First-principles data

When orthorhombic SrNbO<sub>3</sub> is calculated with PBEsol+DMFT at 600 K, paramagnetic, the DMFT mass renormalization is 1.3, the linear specific-heat coefficient γ (DMFT, per f.u.) is 5.3 mJ/(mol K²), the maximum DMFT instantaneous local moment √⟨m_z²⟩ is 1.49 μ_B, the largest long-lived local moment of the paramagnet along a single axis from dynamical mean-field theory is 0.2 μ_B and the theoretical paramagnetic-phase band gap from dynamical mean-field theory is 0.0 eV.